formula, space group, method, C_V at 50 K [J/(mol K)], C_V at 100 K [J/(mol K)], C_V at 200 K [J/(mol K)], C_V at 298 K [J/(mol K)], C_V at 600 K [J/(mol K)], C_V at 1000 K [J/(mol K)]
strontium nickel fluoride (SrNi2F8), "C2, no. 5", r2SCAN+U, 42, 107, 188, 226, 260, 268
chromium diselenide (CrSe2), "R3m, no. 160", r2SCAN+rVV10, 17.7, 42.9, 63.3, 69.3, 73.2, 74.4